crystal & symmetry & case & method & result \\
\hline
distrontium ruthenate & No. 142 & Ru-99 Mossbauer data & r2SCAN & isomer shift against Ru metal (Ru) -0.28 mm/s \\
6H-perovskite Ru$_{2}$HoBa$_{3}$O$_{9}$ & - & Ru-99 Mossbauer data & r2SCAN & isomer shift against Ru metal (Ru) -0.07 mm/s; quadrupole coupling (Ru) -0.74 mm/s; field gradient Vzz (Ru) -9.53 ×10²¹ V/m²; field gradient's asymmetry (Ru) 0.00 \\
NbRuRhIr & Pmmm & 99Ru Mössbauer spectrum & r2SCAN & isomer shift against Ru metal (Ru) -0.07 mm/s; quadrupole coupling (Ru) -0.12 mm/s; field gradient Vzz (Ru) -1.61 ×10²¹ V/m²; field gradient's asymmetry (Ru) 0.55 \\
RuReTa$_{3}$ & No. 123 & Ru-99 Mossbauer data & r2SCAN & isomer shift against Ru metal (Ru) -0.03 mm/s; quadrupole coupling (Ru) -0.30 mm/s; field gradient Vzz (Ru) -3.84 ×10²¹ V/m²; field gradient's asymmetry (Ru) 0.00 \\
RuNbTi$_{2}$ & No. 123 & Ru-99 Mossbauer data & r2SCAN & isomer shift against Ru metal (Ru) 0.05 mm/s; quadrupole coupling (Ru) -0.07 mm/s; field gradient Vzz (Ru) -0.96 ×10²¹ V/m²; field gradient's asymmetry (Ru) 0.00 \\
rubidium ruthenate & No. 62 & Ru-99 Mossbauer data & r2SCAN & isomer shift against Ru metal (Ru) 0.46 mm/s; quadrupole coupling (Ru) 0.06 mm/s; field gradient Vzz (Ru) 0.77 ×10²¹ V/m²; field gradient's asymmetry (Ru) 0.19 \\